SnPbC3Si3 [Pm, No. 6]
functional: DFT (PBEsol)
volume of the conventional unit cell (Z = 1): 123.5 Å³
volume per atom: 15.44 Å³

AgCu2AsS4 [Pmn2_1, No. 31]
functional: MACE-MPA-0 (machine-learned potential)
volume of the conventional unit cell (16 atoms): 320.3 Å³
volume per atom: 20.02 Å³

KTlCdSnS4 [I222, No. 23]
functional: r2SCAN meta-GGA
volume of the conventional unit cell (Z = 2): 414.6 Å³

YPtBi [F-43m]
functional: DFT-LDA
volume of the conventional unit cell: 289.4 Å³
number of formula units Z: 4
volume per atom: 24.12 Å³

AlInN2 [P-4m2, No. 115]
functional: SevenNet-l3i5 (machine-learned potential)
volume of the conventional unit cell (4 atoms): 52.39 Å³

Mg3ZrZn4 [P4/mmm]
functional: r2SCAN meta-GGA
volume of the conventional unit cell (Z = 1): 139.0 Å³

Li3CuFe3O8 [R-3m]
functional: r2SCAN+U
volume of the conventional unit cell (hexagonal axes): 431.6 Å³
number of formula units Z: 3

CsRbNi9In11 [R3m, No. 160]
functional: r2SCAN+rVV10
volume of the conventional unit cell (hexagonal axes): 1383 Å³
number of formula units Z: 3
volume per atom: 20.96 Å³

LiZn4N3 [Imm2, No. 44]
functional: r2SCAN meta-GGA
volume of the conventional unit cell (Z = 2): 175.5 Å³

RbScMgBr6 [P312, No. 149]
functional: DFT (PBEsol)
volume of the conventional unit cell (9 atoms): 309.6 Å³

Ca4Li7Al [P2/m, No. 10]
functional: DFT (PBEsol)
volume of the conventional unit cell: 306.6 Å³
number of atoms in the cell: 12
volume per atom: 25.55 Å³

Ba2ZnIn4Ga3 [P-4m2, No. 115]
functional: r2SCAN meta-GGA
volume of the conventional unit cell: 260.3 Å³
number of atoms in the cell: 10

magnesium carbonate [R32, No. 155]
functional: HSE06 hybrid DFT
volume of the conventional unit cell (hexagonal axes): 145.8 Å³
number of formula units Z: 3

NiP2O6 [C2/m]
functional: PET-OMat-S (machine-learned potential)
volume of the conventional unit cell (18 atoms): 230.2 Å³

MgPb3Sn2S6 [P3m1, No. 156]
functional: DFT (PBEsol)
volume of the conventional unit cell (12 atoms): 284.0 Å³

C15 Au2Pb
functional: EAM (force field)
volume of the conventional unit cell (Z = 8): 506.3 Å³

KBaSb [P-62m]
functional: r2SCAN meta-GGA
volume of the conventional unit cell (Z = 3): 369.2 Å³

Sc4CS3 [R-3m, No. 166]
functional: r2SCAN meta-GGA
volume of the conventional unit cell (hexagonal axes, 24 atoms): 395.5 Å³

InHBr [C2/m, No. 12]
functional: PET-OMAD-S (machine-learned potential)
remark: doubtful: it relaxed to a cell whose proportions differ from the given one's by over 8%
volume of the conventional unit cell (Z = 4): 314.0 Å³

CsGe2 [P63/mmc]
functional: r2SCAN meta-GGA
volume of the conventional unit cell (Z = 2): 188.1 Å³

Sr4Se3Te [I4/mmm, No. 139]
functional: DFT (PBEsol)
volume of the conventional unit cell: 502.2 Å³
number of atoms in the cell: 16
volume per atom: 31.39 Å³

Sb2Se2S [Pnma, No. 62]
functional: r2SCAN+rVV10
volume of the conventional unit cell (20 atoms): 528.8 Å³
volume per atom: 26.44 Å³

vanadium(IV) carbide [P-6m2, No. 187]
functional: PET-OMat-S (machine-learned potential)
volume of the conventional unit cell (Z = 1): 18.39 Å³
volume per atom: 9.193 Å³

GeIBr [C2/m]
functional: DFT-LDA
volume of the conventional unit cell (Z = 4): 365.9 Å³

Zn2CoSn [P6_3/mmc, No. 194]
functional: r2SCAN meta-GGA
volume of the conventional unit cell (8 atoms): 124.5 Å³

Sr2NiPdIn2 [Pmn21]
functional: r2SCAN meta-GGA
volume of the conventional unit cell: 289.8 Å³
number of atoms in the cell: 12
volume per atom: 24.15 Å³

Cs3NpS4 [Cmmm, No. 65]
functional: r2SCAN+rVV10
volume of the conventional unit cell: 552.6 Å³
number of formula units Z: 2

Na2RhO2F [P-3m1, No. 164]
functional: HSE06 hybrid DFT
volume of the conventional unit cell (6 atoms): 66.52 Å³
volume per atom: 11.09 Å³

CuPt-ordered InAlP2 [R3m, No. 160]
functional: DFT (PBEsol)
volume of the conventional unit cell (hexagonal axes): 273.7 Å³
number of formula units Z: 3

Ba2MgZnAs4 [I-4m2, No. 119]
functional: DFT (PBEsol)
volume of the conventional unit cell: 399.1 Å³
number of formula units Z: 2
volume per atom: 24.95 Å³

CoCuBC [Amm2, No. 38]
functional: DFT-LDA
volume of the conventional unit cell: 62.93 Å³
number of formula units Z: 2

ScPd15Pb4 [P4/mmm, No. 123]
functional: r2SCAN meta-GGA
volume of the conventional unit cell: 333.6 Å³
number of formula units Z: 1
volume per atom: 16.68 Å³